CuNa2Cl3 in P-3m1, no. 164
functional: optB88-vdW
unit cell volume (Z = 1): 122.0 Å³

Au2Co2Ti3 in I4/mmm, no. 139
functional: DFT-r2SCAN
unit cell volume: 210.4 Å³
number of atoms in the cell: 14
volume per atom: 15.03 Å³

Pb2Sr6SO in Fm-3m, no. 225
functional: DFT-r2SCAN
unit cell volume: 1263 Å³
number of atoms in the cell: 40

Na2SrS2 in I4/mmm, no. 139
functional: PET-OMAD-S (machine-learned potential)
unit cell volume (Z = 2): 224.8 Å³

Co7TaTiHf5CaSb7As in R3m, no. 160
functional: DFT-r2SCAN
unit cell volume (hexagonal axes): 1292 Å³
number of atoms in the cell: 69
volume per atom: 18.73 Å³

ZrNa2S3 in C2/m, no. 12
functional: DFT-r2SCAN
unit cell volume (24 atoms): 501.8 Å³

ScCsO2 in P6_3/mmc, no. 194
functional: DFT-HSE06
unit cell volume (Z = 2): 128.2 Å³

WCaBa2O6 in I4/m, no. 87
functional: r2SCAN+rVV10
unit cell volume (20 atoms): 293.2 Å³
volume per atom: 14.66 Å³

GaIn2Te3 in C2/m, no. 12
functional: DFT-PBEsol
unit cell volume (24 atoms): 659.0 Å³

W6Nb7O30 in P3, no. 143
functional: DFT-HSE06
unit cell volume: 565.6 Å³
number of formula units Z: 1
volume per atom: 13.15 Å³

NaKGe7 in P3m1, no. 156
functional: PET-OMat-S (machine-learned potential)
unit cell volume: 203.1 Å³
number of atoms in the cell: 9

ordered Cd0.5Zn0.5Te in R-3m, no. 166
functional: DFT-r2SCAN
unit cell volume (hexagonal axes): 309.5 Å³
number of atoms in the cell: 12

In2Sn3O6 in I4/mmm, no. 139
functional: DFT-r2SCAN
unit cell volume (Z = 2): 342.6 Å³
volume per atom: 15.57 Å³

hexagonal Na3Sb
functional: DFT-r2SCAN
unit cell volume (8 atoms): 233.2 Å³

HfRuRhIn in F-43m
functional: SevenNet-0 (machine-learned potential)
unit cell volume (Z = 4): 270.0 Å³

ordered Hf0.5Zr0.5SeTe in C2/m, no. 12
functional: HSE06+D3(BJ)
unit cell volume: 314.6 Å³
number of atoms in the cell: 12

ordered Pb3C2Sn0.5Ge0.5 in C2, no. 5
functional: DFT-PBEsol
unit cell volume (24 atoms): 570.2 Å³

RbScO2 in P6_3/mmc, no. 194
functional: MS0
unit cell volume (Z = 2): 134.2 Å³

NbMoCo10 in R-3
functional: BEEF-vdW
unit cell volume (hexagonal axes, 36 atoms): 424.5 Å³

CaCl2 in R-3m, no. 166
functional: rev-vdW-DF2
unit cell volume (hexagonal axes, 9 atoms): 246.2 Å³

Ca6Ga5Al in Cmmm
functional: DFT-r2SCAN
unit cell volume: 586.3 Å³
number of formula units Z: 2

WZrHf2N4 in P3m1, no. 156
functional: mBEEF
unit cell volume (8 atoms): 88.67 Å³

AlGaP2 in P-4m2, no. 115
functional: PET-OMat-S (machine-learned potential)
unit cell volume: 83.52 Å³
number of formula units Z: 1

Rh2V3Sr8 in P-4m2, no. 115
functional: DFT-PBE
unit cell volume (13 atoms): 454.2 Å³